Calculated properties

| compound | space group | theory | density of states at the Fermi energy [per eV per atom] |
|---|---|---|---|
| trigonal Hf3VGa2N2 | P3m1 | r2SCAN | 0.28 |
| monoclinic TiNb10 | C2/m | r2SCAN | 1.44 |
| hexagonal Y2MnCo3 | P6_3/mmc | r2SCAN | 0.71 |
| tetragonal SrMgZn | P4/nmm | r2SCAN | 0.62 |
| monoclinic BaPd3As2 | C2/m | r2SCAN | 0.50 |
| Cs2Ni2US4 | C2/m | r2SCAN | 0.45 |
| orthorhombic Ba2PdGe3 | Fmmm | r2SCAN | 0.54 |
| trigonal LaY2As3 | P-3m1 | r2SCAN+rVV10 | 0.071 |